Simulation summary

Calculations on CsBaCoF6 (F-43m) with r²SCAN+U yield a maximum electromechanical coupling coefficient k_t² of 3.4 %, a largest d33 over all crystal orientations of 15.7 pC/N, a maximum longitudinal piezoelectric constant e33 of 0.50 C/m², a max. clamped-film piezoelectric constant e31,f of 0.56 C/m², a maximum longitudinal piezoelectric voltage coefficient of 127.0 mV m/N and a maximum energy harvesting figure of merit e31,f²/ε of 2.7 GPa.